Calculated properties

Ca2AlTiO6 (calcium aluminum titanium oxide) (P2_1/c) was studied in DFT-r2SCAN, where its electric field gradient Vzz at Ca equals -1.60 ×10²¹ V/m², its ηQ(Ca) equals 0.99, its Ca NQCC (absolute value) equals 1.57 MHz, its highest pure quadrupole resonance frequency of calcium equals 0.302 MHz, its electric field gradient Vzz at Al equals 0.10 ×10²¹ V/m² and its ηQ(Al) equals 0.32.

KAs4O6Br (P6/mmm) was studied in r2SCAN+rVV10, where its electric field gradient Vzz at K equals 1.48 ×10²¹ V/m², its ηQ(K) equals 0.00, its K NQCC (absolute value) equals 2.16 MHz, its highest pure quadrupole resonance frequency of potassium equals 1.08 MHz, its electric field gradient Vzz at As equals -25.2 ×10²¹ V/m² and its ηQ(As) equals 0.00.

the Ca-Cu-In compound CaCu2In9 (I4_1/amd) was studied in DFT-r2SCAN, where its electric field gradient Vzz at Ca equals 0.26 ×10²¹ V/m², its ηQ(Ca) equals 0.00, its Ca NQCC (absolute value) equals 0.255 MHz, its highest pure quadrupole resonance frequency of calcium equals 0.055 MHz, its electric field gradient Vzz at Cu equals -2.21 ×10²¹ V/m² and its ηQ(Cu) equals 0.85.

TaTiSi2As2 (P4mm) was studied in DFT-r2SCAN, where its electric field gradient Vzz at Ti equals -1.46 ×10²¹ V/m², its ηQ(Ti) equals 0.00, its Ti NQCC (absolute value) equals 8.74 MHz, its highest pure quadrupole resonance frequency of titanium equals 1.87 MHz, its electric field gradient Vzz at Ta equals -10.4 ×10²¹ V/m² and its ηQ(Ta) equals 0.00.

Within DFT-r2SCAN, NaAgCl3 (R-3c) is found to have an electric field gradient Vzz at Cl of 18.8 ×10²¹ V/m², a ηQ(Cl) of 0.16, a Cl NQCC (absolute value) of 37.1 MHz and a highest pure quadrupole resonance frequency of chlorine of 18.6 MHz.

the Mg-Rh-Bi compound MgRh2Bi (P4/mmm) was studied in DFT-r2SCAN, where its electric field gradient Vzz at Mg equals -1.71 ×10²¹ V/m², its ηQ(Mg) equals 0.00, its Mg NQCC (absolute value) equals 8.25 MHz, its highest pure quadrupole resonance frequency of magnesium equals 2.47 MHz, its electric field gradient Vzz at Rh equals -5.77 ×10²¹ V/m² and its ηQ(Rh) equals 0.45.

Within r2SCAN+rVV10, TlPbSnBr6 (thallium lead tin bromide) (P-31c) is found to have an electric field gradient Vzz at Br of 21.9 ×10²¹ V/m², a ηQ(Br) of 0.91, a Br NQCC (absolute value) of 164 MHz and a highest pure quadrupole resonance frequency of bromine of 92.4 MHz.

the Ca-Ag-In compound CaAg5In7 (Imm2) was studied in DFT-r2SCAN, where its electric field gradient Vzz at Ca equals 0.14 ×10²¹ V/m², its ηQ(Ca) equals 0.99, its Ca NQCC (absolute value) equals 0.136 MHz and its highest pure quadrupole resonance frequency of calcium equals 0.026 MHz.

Within r2SCAN+rVV10, La2FeC (lanthanum iron carbide) (Immm) is found to have an electric field gradient Vzz at C of -1.68 ×10²¹ V/m² and a ηQ(C) of 0.14.

K2Sc2Bi2Se (potassium scandium bismuth selenide) (I4/mmm) was studied in r2SCAN+rVV10, where its electric field gradient Vzz at K equals -1.20 ×10²¹ V/m², its ηQ(K) equals 0.00, its K NQCC (absolute value) equals 1.74 MHz, its highest pure quadrupole resonance frequency of potassium equals 0.871 MHz, its electric field gradient Vzz at Sc equals -3.94 ×10²¹ V/m² and its ηQ(Sc) equals 0.86.

the La-Mg-Ni compound LaMg9Ni3 (C2/m) was studied in DFT-r2SCAN, where its electric field gradient Vzz at La equals 6.98 ×10²¹ V/m², its ηQ(La) equals 0.03, its La NQCC (absolute value) equals 34.8 MHz and its highest pure quadrupole resonance frequency of lanthanum equals 7.45 MHz.

Ba4CePd3O12 (barium cerium palladium oxide) (C2/m) was studied in DFT-r2SCAN, where its electric field gradient Vzz at Ce equals -1.72 ×10²¹ V/m² and its ηQ(Ce) equals 0.12.

RuLaGeF (P4/nmm) was studied in DFT-r2SCAN, where its electric field gradient Vzz at La equals -2.33 ×10²¹ V/m², its ηQ(La) equals 0.00, its La NQCC (absolute value) equals 11.6 MHz, its highest pure quadrupole resonance frequency of lanthanum equals 2.49 MHz, its electric field gradient Vzz at Ru equals 7.99 ×10²¹ V/m² and its ηQ(Ru) equals 0.00.

Ti2Mn4Ga3C3 (titanium manganese gallium carbide) (C2/c) was studied in DFT-r2SCAN, where its electric field gradient Vzz at Ti equals 0.80 ×10²¹ V/m², its ηQ(Ti) equals 0.79, its Ti NQCC (absolute value) equals 4.81 MHz and its highest pure quadrupole resonance frequency of titanium equals 0.961 MHz.

Within r2SCAN+U, Ra4AcMn3O12 (radium actinium manganese oxide) (R-3m) is found to have an electric field gradient Vzz at Ac of -35.4 ×10²¹ V/m² and a ηQ(Ac) of 0.00.

Within r2SCAN+rVV10, the Ba-Ti-Bi compound Ba3TiBi3 (Cmce) is found to have an electric field gradient Vzz at Ti of 2.58 ×10²¹ V/m², a ηQ(Ti) of 0.27, a Ti NQCC (absolute value) of 15.4 MHz and a highest pure quadrupole resonance frequency of titanium of 3.28 MHz.

Sc4CoGa (C2/c) was studied in DFT-r2SCAN, where its electric field gradient Vzz at Co equals -2.70 ×10²¹ V/m², its ηQ(Co) equals 0.11, its Co NQCC (absolute value) equals 27.4 MHz, its highest pure quadrupole resonance frequency of cobalt equals 5.87 MHz, its electric field gradient Vzz at Ga equals 7.39 ×10²¹ V/m² and its ηQ(Ga) equals 0.41.

Within r2SCAN+rVV10, CsHo3Te5 (cesium holmium telluride) (Pnma) is found to have an electric field gradient Vzz at Cs of -6.11 ×10²¹ V/m², a ηQ(Cs) of 0.80, a Cs NQCC (absolute value) of 0.507 MHz and a highest pure quadrupole resonance frequency of cesium of 0.101 MHz.

Mn2ZnBa6Cl6F12 (P-3) was studied in r2SCAN+U, where its electric field gradient Vzz at Ba equals -3.55 ×10²¹ V/m², its ηQ(Ba) equals 0.93, its Ba NQCC (absolute value) equals 20.3 MHz, its highest pure quadrupole resonance frequency of barium equals 11.5 MHz, its electric field gradient Vzz at Zn equals 0.27 ×10²¹ V/m² and its ηQ(Zn) equals 0.00.

La3ScO6 (lanthanum scandium oxide) (R-3) was studied in DFT-r2SCAN, where its electric field gradient Vzz at La equals -11.2 ×10²¹ V/m², its ηQ(La) equals 0.28, its La NQCC (absolute value) equals 55.6 MHz and its highest pure quadrupole resonance frequency of lanthanum equals 11.8 MHz.

Within DFT-r2SCAN, YScZn2 (P4/mmm) is found to have an electric field gradient Vzz at Y of -1.12 ×10²¹ V/m², a ηQ(Y) of 0.00, an electric field gradient Vzz at Sc of 0.26 ×10²¹ V/m², a ηQ(Sc) of 0.00, a Sc NQCC (absolute value) of 1.36 MHz and a highest pure quadrupole resonance frequency of scandium of 0.292 MHz.

Within DFT-r2SCAN, Y2Cu2Sb (yttrium copper antimonide) (P4/mbm) is found to have an electric field gradient Vzz at Sb of -17.2 ×10²¹ V/m², a ηQ(Sb) of 0.00, a Sb NQCC (absolute value) of 226 MHz and a highest pure quadrupole resonance frequency of antimony of 67.9 MHz.

Within DFT-r2SCAN, Ra2Cu2NpS5 (radium copper neptunium sulfide) (C2/m) is found to have an electric field gradient Vzz at Ra of -16.0 ×10²¹ V/m², a ηQ(Ra) of 0.07, an electric field gradient Vzz at Cu of 1.87 ×10²¹ V/m², a ηQ(Cu) of 0.09, a Cu NQCC (absolute value) of 9.97 MHz and a highest pure quadrupole resonance frequency of copper of 4.99 MHz.

NiCuSn4 (P4/mmm) was studied in DFT-r2SCAN, where its electric field gradient Vzz at Ni equals -0.66 ×10²¹ V/m², its ηQ(Ni) equals 0.00, its Ni NQCC (absolute value) equals 2.59 MHz, its highest pure quadrupole resonance frequency of nickel equals 1.30 MHz, its electric field gradient Vzz at Cu equals 0.10 ×10²¹ V/m² and its ηQ(Cu) equals 0.00.

Ca2YBiO6 (calcium yttrium bismuth oxide) (R3) was studied in DFT-r2SCAN, where its electric field gradient Vzz at Y equals 2.62 ×10²¹ V/m², its ηQ(Y) equals 0.00, its electric field gradient Vzz at Bi equals 2.17 ×10²¹ V/m², its ηQ(Bi) equals 0.00, its Bi NQCC (absolute value) equals 22.2 MHz and its highest pure quadrupole resonance frequency of bismuth equals 3.70 MHz.

the Y-Sc-Rh-Ga compound YScRh4Ga2 (P4/mmm) was studied in DFT-r2SCAN, where its electric field gradient Vzz at Rh equals -0.58 ×10²¹ V/m² and its ηQ(Rh) equals 0.83.

GaBiSbO6 (P-31c) was studied in DFT-r2SCAN, where its electric field gradient Vzz at O equals -11.2 ×10²¹ V/m², its ηQ(O) equals 0.61, its O NQCC (absolute value) equals 6.96 MHz and its highest pure quadrupole resonance frequency of oxygen equals 1.97 MHz.

SrCO3 (C2/m) was studied in DFT-r2SCAN, where its electric field gradient Vzz at C equals 3.11 ×10²¹ V/m² and its ηQ(C) equals 0.09.

the Pd-Ag-Au compound PdAg4Au5 (P4/mmm) was studied in DFT-r2SCAN, where its electric field gradient Vzz at Pd equals 0.31 ×10²¹ V/m², its ηQ(Pd) equals 0.00, its Pd NQCC (absolute value) equals 4.99 MHz and its highest pure quadrupole resonance frequency of palladium equals 1.50 MHz.

Within DFT-r2SCAN, Gd2Hf2O7 (gadolinium hafnium oxide) (C2/m) is found to have an electric field gradient Vzz at Gd of -14.5 ×10²¹ V/m², a ηQ(Gd) of 0.41, a Gd NQCC (absolute value) of 444 MHz, a highest pure quadrupole resonance frequency of gadolinium of 228 MHz, an electric field gradient Vzz at Hf of -7.86 ×10²¹ V/m² and a ηQ(Hf) of 0.74.

Within DFT-r2SCAN, Hf4AlSnC2 (hafnium aluminum tin carbide) (P-6m2) is found to have an electric field gradient Vzz at C of 0.20 ×10²¹ V/m² and a ηQ(C) of 0.00.

Within r2SCAN+rVV10, C30H22N2 (P-1) is found to have an electric field gradient Vzz at N of -8.27 ×10²¹ V/m², a ηQ(N) of 0.04, a N NQCC (absolute value) of 4.09 MHz and a highest pure quadrupole resonance frequency of nitrogen of 3.11 MHz.